Compound; Symmetry; Functional; Result
YFe2GeSi; I4mm; DFT-HSE06; "density of states within about 0.2 eV of the Fermi energy 0.242 states/eV per atom; spin polarization around the Fermi energy 31.68 %; maximum local spin moment 1.576 μ_B"
titanium germanide Ti2Ge; I4/mmm; rSCAN; "density of states within about 0.2 eV of the Fermi energy 0.596 states/eV per atom; mean carrier speed at the Fermi energy 2.329 10⁵ m/s"